PET-OMat-S (machine-learned potential) run on hexagonal La3CuHfS7 (P63, No. 173) (remark: doubtful: it relaxed to a cell whose proportions differ from the given one's by over 8%) finished: lowest optical-branch frequency at the BZ center (negative for an imaginary mode) = 32.20 cm⁻¹
PBEsol run on CrPt9Ag2 (P4/mmm), spins ferromagnetic finished: net magnetic moment μ = 0.2 μB/atom
r2SCAN+rVV10 with HSE06 band edges run on V3Si(100) [Pm-3n] on top of NiF2(100) [P42/mnm] (remark: this method failed a lab check: a barrier's change between two metals on one substrate) finished: Schottky barrier height for electrons = 2.11 eV, Schottky barrier height for holes = 3.88 eV
r2SCAN run on triclinic K2LiTa6O12(PO4)3 (P1, No. 1) finished: principal EFG component Vzz at the Li site = 0.28 ×10²¹ V/m², lithium electric field gradient (EFG) asymmetry parameter = 0.09, absolute value of eQV_zz/h at the lithium nucleus = 0.270 MHz, Li NQR frequency ν_NQR (highest line) = 0.135 MHz
r2SCAN+U and HSE06 run on triclinic CaLaMnSnO6 (P1, No. 1) finished: wavenumber of the highest-lying longitudinal polar phonon = 718 cm⁻¹
PBEsol run on NbMnFeCo (F-43m) finished: minimum eigenvalue of the electron-phonon resistivity tensor ρe-ph at 300 K = 15.32 μΩ cm, mean current spin polarization ⟨P⟩ (e-ph scattering only) = -14 %, magnitude of the mean phonon-limited current spin polarization = 14 %, maximum spin polarization of the phonon-limited current over all directions = 14 %
r2SCAN run on triclinic Na3MgRu2O6 (P-1, No. 2) finished: computed bandgap = 0.3 eV
r2SCAN+rVV10 run on monoclinic La4SiSbS2 (P2/m, No. 10) finished: Re(ε) at 633 nm = 5.5, absorptive part ε2 of the complex permittivity for 633 nm light = 6.4
r2SCAN run on RhAsTe (P213) finished: shear modulus G = 84.3 GPa, Young's modulus of elasticity = 208 GPa, Poisson's ratio = 0.23, theoretical density = 8.50 g/cc, bulk modulus −V(∂P/∂V) = 129 GPa, universal anisotropic index = 0.24; vs expt.: RhAsTe (pyrite-type derivative): density = 8.66 g/cm³ (298 K, X-ray density)
r2SCAN run on Ba6Mn5OS15 (C2221) finished: computed bandgap = 0.3 eV
r2SCAN run on MnRh2Zn (P4/mmm) finished: ΔEf = -0.5 eV/atom
r2SCAN run on monoclinic Nb8C2N (C2/m, No. 12) finished: unscreened Drude plasma frequency ħω_p = 3.50 eV, lowest bare plasma energy over all polarisations = 3.37 eV, lowest plasmon energy = 21.02 eV, opaque-surface solar absorptance α_sol = 41 %, luminous transmittance of a 10 nm thick film = 18 %, energy width ΔE of the hyperbolic window = 0.00 eV
a dielectric-dependent hybrid+SOC run on LaScO3/CaxPb1−xTiO3 (x = 0.5), strained to SrSn0.25Ti0.75O3 (001) finished: valence band offset Ev(LaScO3) − Ev(Ca0.5Pb0.5TiO3) = -1.345 eV, computed Eg(LaScO3) = 6.212 eV, computed Eg(Ca0.5Pb0.5TiO3) = 2.298 eV
r2SCAN+rVV10 run on cubic Rb2CuAsCl6 (Fm-3m, No. 225) finished: dNN(Cu–Cl) = 2.46 Å, dNN(As–Cl) = 2.51 Å, dNN(Rb–Cl) = 3.51 Å
r2SCAN+rVV10 run on Rb2PaUSe4 (P2/m) finished: largest spin magnetic moment in an atom-centered sphere = 2.65 μ_B
r2SCAN shifted to the HSE06 gap run on cubic MgNbOsAl (F-43m, No. 216) finished: direct absorption coefficient at 589 nm = 79 per μm, maximum theoretical PV efficiency for a 0.5-micrometer-thick absorber (direct absorption only) = 11.0 %